DFT results

When holes in tetragonal Sc$_2$P$_3$N$_7$ in P$\bar{4}$2$_1$m is calculated with HSE06 + SOC, the Seebeck coefficient at 300 K (doping 1e+18 per cm³) is 651 μV/K, the Seebeck coefficient at 300 K (doping 1e+19 per cm³) is 453 μV/K, the Seebeck coefficient at 300 K (doping 1e+20 per cm³) is 257 μV/K and the Seebeck coefficient at 300 K (doping 1e+21 per cm³) is 95 μV/K.